Simulation summary

Hf4Fe4Co2Rh2AlIn3 (space group Fmm2) by HSE06 hybrid DFT => unit cell volume 953.6 Å³, number of formula units Z 4
B20 FeGe (space group P213) by optB88-vdW => unit cell volume 101.7 Å³, number of atoms in the cell 8, volume per atom 12.71 Å³
LaLuO2Br2 (space group Pmma) by r2SCAN meta-GGA => unit cell volume 262.4 Å³, number of formula units Z 2
CuAlP2S6 (space group R3) by r2SCAN meta-GGA => unit cell volume (hexagonal axes) 621.3 Å³, number of formula units Z 3
Ta3Mn (space group P4/mmm) by MACE-MPA-0 (machine-learned potential) => unit cell volume (Z = 1) 65.37 Å³
HfTi5C2N2 (space group C2) by DFT (PBEsol) => unit cell volume 235.2 Å³, number of formula units Z 2
HfCu3S4 (space group P-43m) by DFT (PBEsol) => unit cell volume 162.5 Å³, number of atoms in the cell 8
Cs3PdF5 (space group P4/mbm) by r2SCAN+rVV10 => unit cell volume 397.6 Å³, number of atoms in the cell 18
Re2FeSn3 (space group Cmmm) by SevenNet-0 (machine-learned potential) => unit cell volume 241.5 Å³, number of formula units Z 2, volume per atom 20.12 Å³
InPd2SnBi (space group C2/m) by PET-OMat-S (machine-learned potential) => unit cell volume (Z = 4) 463.7 Å³
Nb7Co6 mu phase by MACE-MPA-0 (machine-learned potential) => unit cell volume (hexagonal axes) 562.0 Å³, number of formula units Z 3
TlCu2InSe4 (space group I-42m) by r2SCAN meta-GGA => unit cell volume (16 atoms) 402.6 Å³
KCN (space group Cc) by DFT (PBEsol) => unit cell volume 265.2 Å³, number of formula units Z 4, volume per atom 22.10 Å³
InBi (space group I4/m) by r2SCAN+rVV10 => unit cell volume 475.0 Å³, number of formula units Z 8
RbKCa2Sb2 (space group P4mm) by PET-OMat-S (machine-learned potential) => unit cell volume 243.9 Å³, number of formula units Z 1
MoTi5N6 (space group P4/mmm) by HSE06 hybrid DFT => unit cell volume 112.9 Å³, number of atoms in the cell 12